First-principles data

Compound  Symmetry  Theory  Result
layered LiMoO2  R-3m  GGA-PBEsol  unit cell volume (hexagonal axes, Z = 3) 105.8 Å³; volume per atom 8.820 Å³
Hf4Sn2SiGeO16  P-4m2  GGA-PBEsol  unit cell volume 288.3 Å³; number of atoms in the cell 24; volume per atom 12.01 Å³
Hf3Sr2BaO9  Cmmm, orthorhombic  GGA-PBE  unit cell volume 431.7 Å³; number of formula units Z 2; volume per atom 14.39 Å³
Be2ZnMgSe4  Pm, monoclinic  r²SCANh  unit cell volume 165.1 Å³; number of atoms in the cell 8
Ag  R-3m, rhombohedral  PET-OMAD-S (machine-learned potential)  unit cell volume (hexagonal axes, 9 atoms) 149.6 Å³; volume per atom 16.63 Å³
AlMo2Sc  P4mm, tetragonal  r2SCAN meta-GGA  unit cell volume (Z = 1) 67.92 Å³; volume per atom 16.98 Å³
MnAu2Sn  Fm-3m  DFT-LDA  unit cell volume (16 atoms) 278.5 Å³; volume per atom 17.40 Å³
HgN6  P21/c, monoclinic  rev-vdW-DF2  unit cell volume (Z = 4) 460.8 Å³; volume per atom 16.46 Å³
In3PSb2  I-4m2  PET-MAD-S 1.6 (machine-learned potential)  unit cell volume (12 atoms) 379.5 Å³
Sc6SiSe2S3  C2/m, monoclinic  r2SCAN meta-GGA  unit cell volume 457.9 Å³; number of formula units Z 2; volume per atom 19.08 Å³
Sc6GeTe2S3  C2, monoclinic  HSE06 hybrid DFT  unit cell volume 496.3 Å³; number of formula units Z 2
WC-type WN  -  GGA-PBEsol  unit cell volume (Z = 1) 20.20 Å³
LaCa3Te4  I4/mmm, tetragonal  r²SCAN+rVV10  unit cell volume (16 atoms) 517.6 Å³; volume per atom 32.35 Å³
Lu2CaO4  R-3m, rhombohedral  r2SCAN meta-GGA  unit cell volume (hexagonal axes, Z = 3) 274.9 Å³
Ba2SrSnO  P4/mmm  DFT-LDA  unit cell volume 144.9 Å³; number of formula units Z 1
Ba6CuAg2  P21/c  r2SCAN meta-GGA  unit cell volume 825.1 Å³; number of atoms in the cell 18
CdMg4Se5  R3m, rhombohedral  HSE06 hybrid DFT  unit cell volume (hexagonal axes, 30 atoms) 807.3 Å³; volume per atom 26.91 Å³
NaN3  R-3m  r2SCAN meta-GGA  unit cell volume (hexagonal axes, 12 atoms) 170.2 Å³; volume per atom 14.19 Å³
In3KS4  R-3m, rhombohedral  r²SCAN+rVV10  unit cell volume (hexagonal axes) 562.8 Å³; number of formula units Z 3
Zn4Hg4Se7S  P1, triclinic  r2SCAN meta-GGA  unit cell volume 407.0 Å³; number of formula units Z 1; volume per atom 25.43 Å³
Mg2NaKP2  P4mm, tetragonal  GGA-PBEsol  unit cell volume 137.8 Å³; number of formula units Z 1; volume per atom 22.96 Å³
TeSeO4  Pca21  r²SCAN+rVV10  unit cell volume 351.6 Å³; number of atoms in the cell 24
NiCo4Ru  Amm2, orthorhombic  r2SCAN meta-GGA  unit cell volume (Z = 2) 135.2 Å³
Cd4S2SeTe  P3m1, trigonal  Stillinger-Weber (force field)  unit cell volume 220.9 Å³; number of atoms in the cell 8; volume per atom 27.62 Å³
RhVCd3O6  P-1, triclinic  PBE+U  unit cell volume (Z = 2) 290.2 Å³; volume per atom 13.19 Å³
villiaumite (NaF)  -  PET-OMat (a learned potential that was trained on PBE), at its own relaxed structure and not DFT's  unit cell volume 103.4 Å³; number of formula units Z 4
Sc4MgLi2Si8O24  C2/m, monoclinic  GGA-PBEsol  unit cell volume (Z = 2) 921.2 Å³
AlIn5Ag2  I4/mmm, tetragonal  GGA-PBEsol  unit cell volume (16 atoms) 346.3 Å³
C12H14I6N2  P-1, triclinic  r²SCAN+rVV10  unit cell volume 514.4 Å³; number of atoms in the cell 34; volume per atom 15.13 Å³
In2AuMg2  I4/mmm, tetragonal  r2SCAN meta-GGA  unit cell volume 215.7 Å³; number of formula units Z 2; volume per atom 21.57 Å³
Hf2GeSi2  P4/mbm, tetragonal  r2SCAN meta-GGA  unit cell volume 170.9 Å³; number of formula units Z 2
Pd3CuSr2P4  P-4m2, tetragonal  GGA-PBEsol  unit cell volume 174.7 Å³; number of formula units Z 1